First-principles data

[HSE06] InGa3AlP5 [Cm] (remark: doubtful: it includes the strain energy of another functional's geometry): mixing enthalpy with respect to Imm2 Ga4AlP5 and Imm2 In4AlP5 = 11.13 meV/atom